crystal, space group, theory, result
CsRbCl2, P4/mmm, r2SCAN meta-GGA, CBM effective mass 0.37 m0
In₂Sc₂YN₅, R3m, HSEsol, theoretical E_g 2.20 eV
MoNi4Pd, F-43m, r2SCAN+SOC, orbital moment of Ni for a-axis magnetisation 0.016 Bohr magnetons; orbital moment of Pd for a-axis magnetisation 0.003 Bohr magnetons
AuAsO₄, Cc, r2SCAN+rVV10, theoretical E_g 2.21 eV